First-principles data

| formula | space group | system | method | remark | result |
|---|---|---|---|---|---|
| Cs₂RbIrO₆ | Fm3̄m | - | SOGGA11-X | - | calculated band gap 3.2 eV |
| Y₆Mg₂₃Si | Fm3̄m | - | r2SCAN | - | 4d-projected electron count per Y site in the occupied bands 2.5; yttrium 4d band centre (filled states only, Fermi level at zero) -1.28 eV; 3p-projected electron count per Si site in the occupied bands 3.3; silicon 3p band centre (filled states only, Fermi level at zero) -1.97 eV |
| ScIr₂Al₂ | P4/mbm | - | r2SCAN | - | width of the photon-energy range with hyperbolic dispersion 0.00 eV; average imaginary part of the interband relative permittivity (800–2500 nm) 35 |
| Ce₄O₃Cl₄ | Pmm2 | - | r²SCAN+U | - | ΔE_hull 0.0 meV per atom; theoretical density 5.51 g/cm^3 |
| Li₂CdSb | Fm3̄m | - | r2SCAN | - | atomic volume 19 A^3/atom |
| Pm-3m FeRh(110) on P63/m Si3N4(11-20) | - | - | r²SCAN+rVV10 | this method failed a lab check: work of separation | interface separation energy 3.17 J/m² |
| Hf₆MnBi₂ | P6̄2m | - | r2SCAN | - | enthalpy of formation -0.2 eV per atom |
| Cu₂RuS₃ | Pmmn | - | r²SCAN+rVV10 | the magnetic order is undecided | maximum on-site magnetic moment 0.15 Bohr magnetons; saturation magnetization 0.04 T; abs((N_↑ − N_↓)/(N_↑ + N_↓)) at E_F 14 %; energy by which FM order is favored over the best competing order 1 meV per magnetic atom |
| LaYAg₂ | Fm3̄m | - | rSCAN | - | calculated band gap 0.0 eV |
| cubic CaO (100) on top of cubic Ge (110), coincidence cell 2 | - | - | r²SCAN+rVV10 | - | interface separation energy 0.642 J/m²; shortest film–substrate distance 1.88 Å; interface dipole potential -1.96 eV |
| Ca6Sb2AsP | P21/c | P vacancy | HSE06 | further charges may be stable | charge-state transition level (+2/+3) referenced to the VBM 0.12 eV; charge-state transition level (+2/+3) under the CBM 1.57 eV; charge-state transition level (+1/+2) referenced to the VBM 0.76 eV; charge-state transition level (+1/+2) under the CBM 0.94 eV |
| PtCuAg₂ | P4mm | - | r2SCAN | - | ρλ product along the least favorable axis 12.5 ×10⁻¹⁶ Ω m² |
| perovskite NaZnF₃ | - | electrons in the conduction band | HSE06 with spin–orbit coupling | - | thermoelectric power at 600 K and a carrier density of 1e+18 cm⁻³ -493 μV/K; thermoelectric power at 600 K and a carrier density of 1e+19 cm⁻³ -298 μV/K; thermoelectric power at 600 K and a carrier density of 1e+20 cm⁻³ -124 μV/K |
| AsSBr | P21/m | - | MACE-MPA-0+D3(BJ) (machine-learned potential) | - | atomic volume 26 A^3/atom |
| VNIF₃ | P1̄ | - | rVV10 | - | shear modulus (VRH average) 8.88 GPa; modulus of elasticity (Hill average) 23.24 GPa; Poisson's ratio ν_H in the Hill approximation 0.308 |
| Sn₂PtSe₆ | C2/m | -1% (001) biaxial strain | r²SCAN+rVV10 | - | longest Sn bond length in the first coordination shell 2.718 Å; perpendicular strain ε_⊥ along the (001) normal 0.919 % |
| Si₂GeSSe₅ | P3m1 | - | rVV10 | - | atomic volume 22 A^3/atom |
| SrSc₂O₄ | Fd3̄m | electrons in the conduction band | HSE06 with spin–orbit coupling | - | thermoelectric power at 900 K and a carrier density of 1e+18 cm⁻³ -681 μV/K; thermoelectric power at 900 K and a carrier density of 1e+19 cm⁻³ -483 μV/K; thermoelectric power at 900 K and a carrier density of 1e+20 cm⁻³ -289 μV/K; thermoelectric power at 900 K and a carrier density of 1e+21 cm⁻³ -122 μV/K |
| PdAl₇Ru₈O₃₂ | P1̄ | - | r2SCAN | - | incompressibility 235 GPa |
| Mg₆RhAg₅ | Immm | - | r2SCAN | - | bare intraband plasma frequency ħω_p 6.46 eV; smallest principal Drude plasma energy ħω_p 5.85 eV; lowest plasmon energy 8.67 eV; −ε′/ε″ (633 nm) 1.1; solar absorptance α_s (opaque) 21 %; light transmittance τ_v of a 10 nm layer 30 % |
| Ti6In2O | C2/m | (001) surface, ending in TiIn over 2 Ti | r2SCAN | - | work function φ 4.4 eV |
| Co5CuTi6 | Cmmm | -2% biaxial strain in the (100) plane | EAM (force field) | - | elastic strain energy 9.032 meV per atom; mean biaxial stress (tension positive) -5.356 GPa |
| HfCoCuSn | F-43m | 119Sn Mössbauer spectrum | r2SCAN | - | Sn IS vs. CaSnO₃ or SnO₂ 1.16 mm/s; nuclear quadrupole splitting of Sn -0.06 mm/s; principal component of the electric field gradient at the tin site 0.70 ×10²¹ V/m²; η of the EFG at Sn 0.00 |
| BiCu2AlSe4 | I-42m | - | r²SCAN+rVV10 | - | principal component of the electric field gradient at the bismuth site 14.6 ×10²¹ V/m²; η of the EFG at Bi 0.00; abs(C_Q) for Bi 149 MHz; highest Bi NQR frequency 24.8 MHz; principal component of the electric field gradient at the copper site 0.25 ×10²¹ V/m²; η of the EFG at Cu 0.00 |